Computed values

vdW-DF-cx gives RbOs2O6 β-pyrochlore a magnetization M of 0.00 μ_B/atom. HSE06 hybrid DFT gives Bi2HfTiO7 (Imma) a magnetization M of 0.00 μ_B/atom. r²SCAN+U predicts that Li4FeTeO6 (C2) has a magnetization M of 0.33 μ_B/atom. r2SCAN meta-GGA predicts that InZr2SiN5 (P4/ncc) has a magnetization M of 0.00 μ_B/atom. r²SCAN+U+rVV10 gives TlMnGe2Cl8 (P-1) a magnetization M of 0.00 μ_B/atom. r2SCAN meta-GGA gives KAuO (I4/mmm) a magnetization M of 0.00 μ_B/atom. r2SCAN meta-GGA predicts that eta-Ti3NiAl2N has a magnetization M of 0.00 μ_B/atom. r2SCAN meta-GGA gives ZrSnO4 (Cmmm) a magnetization M of 0.00 μ_B/atom. r²SCAN+U gives CuVO3F (P-1) a magnetization M of 0.00 μ_B/atom. HSE06 hybrid DFT predicts that inverse spinel Mg2SnO4 (Imma) has a magnetization M of 0.00 μ_B/atom. revTPSS predicts that NiAgB2Br8 (P-3m1) has a magnetization M of 0.08 μ_B/atom. HSE12s gives Fe2Co7Pt3 (Cm) (biaxially strained by -1% in the (001) plane) a magnetization M of 1.82 μ_B/atom.